Simulation summary

[PBEsol] rhombohedral perovskite cesium germanium trichloride: total spin moment = 0.00 μB/formula unit
[r2SCAN] F6 K2 Ni1 V1 (Fm-3m, No. 225): total magnetic moment per formula unit = 5.0 μB
[HSEsol] CsCdSb (Cmcm): magnetic moment = 0.00 μB per formula unit
[PBE] Si1 Ti1 Zr2 (I-4, No. 82): magnetic moment = 0.00 μB/formula unit
[B3LYP] Ga31 In1 O48 (R3, No. 146): total magnetic moment = 0.00 μB/formula unit
[rMS-RPBEl] Fe3CoPdNi (P4mm) (remark: another spin order may be lower): total magnetic moment = 11.65 μB/formula unit
[HSE06] CaTe (F-43m): magnetic moment = 0.00 μB/formula unit
[r2SCAN+rVV10] HfZr2VTe8 (P2/m) (remark: another spin order may be lower): magnetic moment = 1.50 μB per formula unit